Calculated properties

Formula & Space group & System & Method & Remark & net magnetic moment μ [μ_B/atom] \\
\hline
Ca$_3$Sr & Pmm2 & - & r²SCAN & - & 0.0 \\
Sc$_{10}$As$_3$Te$_3$ & P$\bar{6}$2m & - & GGA-PBEsol & - & 0.0 \\
MnCl$_6$F$_2$ & C2/m & - & r²SCAN+rVV10 & - & 0.4 \\
Co2PdPtNi5 & P-1 & P-1 order with 0% unlike pairs & HSEsol & - & 1.0 \\
Y3Cu2Ge3 & Cmcm & - & r²SCAN & - & 0.1 \\
Cu$_3$La$_2$O$_2$ & P$\bar{3}$m1 & - & r²SCAN & - & 0.0 \\
BiNiO3 & R3 & - & r²SCAN+U & - & 0.0 \\
Ge-IV & - & - & r²SCAN & - & 0.0 \\
MoSnAs$_{22}$Te$_{12}$Se$_{24}$ & P1 & - & r²SCAN+rVV10 & the magnetic order is undecided & 0.0 \\
VMnCuO$_4$ & Cmcm & - & r²SCAN+U & - & 0.0 \\
InAlSe2 & Pnma & - & r²SCAN+rVV10 & - & 0.0 \\
PuPb$_2$SrO$_6$ & C2/m & - & r²SCAN+U & - & 0.0 \\
CoLa$_8$BaSi$_6$O$_{26}$ & P1 & - & r²SCAN+U & - & 0.1 \\
PaNiZn$_2$O$_6$ & C2/c & - & r²SCAN+U & - & 0.1 \\
Zn$_2$HgGe$_3$I$_{12}$ & Pm & - & r²SCAN & - & 0.0 \\
In$_2$SbTe$_2$ & C2/m & - & r²SCAN+rVV10 & - & 0.0 \\